DFT results

compound  space group  functional  volume of the conventional unit cell (18 atoms) [Å³]
Ti3Os2Cu4  I4/mmm  PBE  248.4